Within r2SCAN, Sc6Zn2ON in #225 is found to have a real part of the dielectric function at 633 nm of 5.5 and an imaginary part of the dielectric constant at a wavelength of 633 nm of 21. Sc2PdGe in #11 was studied in r2SCAN, where its Drude plasma frequency equals 1.76 eV, its root mean square (RMS) electron velocity on the Fermi surface equals 3.76 ×10⁵ m/s, its electrical resistivity times electron MFP equals 69.0 ×10⁻¹⁶ Ω m², its lowest Drude plasma frequency equals 0.80 eV, its maximum Drude plasma frequency equals 2.72 eV and its product of resistivity and electron mean free path along the most favourable axis equals 34.2 ×10⁻¹⁶ Ω m². WZnAl2 in #119 was studied in PBEsol, where its elastic tensor component C33 equals 308.8 GPa, its elastic tensor component C44 equals 112.8 GPa, its VRH Poisson's ratio equals 0.219, its polycrystalline longitudinal elastic wave velocity vl equals 5.919 km s⁻¹, its shear sound speed (polycrystalline) equals 3.549 km s⁻¹ and its Debye temperature derived from elastic moduli equals 480.2 K. Within PBEsol, OsAl2 in I4/mmm is found to have a formation energy of -0.53 eV per atom. Y2Hf2O5S2 in #139 was studied in r2SCAN, where its electronic dielectric constant equals 4.79, its ε_ion equals 10.5, its optical index n equals 2.19, its refractive index anisotropy (Δn) equals 0.058, its reflectivity below the band gap equals 0.139 and its optical polarizability equals 24.1 Å³ per formula unit. Within r2SCAN+rVV10, Mg3Sc4Ru in #123 is found to have a density of states within about 0.2 eV of the Fermi energy of 0.634 states/eV per atom. Within r2SCAN, HfZrRh2Sb2 in #160 is found to have a static k value of 21.1. Mg (0001)/Lu2Si2O7 (110), fit 2 was studied in r2SCAN+rVV10, where its closest atomic contact across the interface equals 2.08 Å and its interface dipole potential step ΔV equals 0.849 eV. Sr3Zn2 in #127 was studied in r2SCAN, where its Bader volume averaged over Sr sites equals 29.3 Å3 and its Bader volume averaged over Zn sites equals 43.7 Å3. quartz-type GeO2 ((0001) in-plane biaxial strain of +3%, no out-of-plane cell relaxation) was studied in rigid-ion Morse (force field) (remark: doubtful), where its minimum optical phonon frequency ω_min at the Γ point (imaginary modes negative) equals 70.39 cm⁻¹. CsF (100)/GaBO3 (10-11) was studied in r2SCAN+rVV10, where its work of separation per unit area equals 0.765 J/m², its closest atomic contact across the interface equals 1.85 Å and its interface dipole potential step ΔV equals -1.93 eV. Within r2SCAN, CoIr5 in #12 is found to have a C11 of 544 GPa, a C12 of 211 GPa, a C13 of 219 GPa, a C22 of 677 GPa, a C23 of 150 GPa and a C33 of 644 GPa.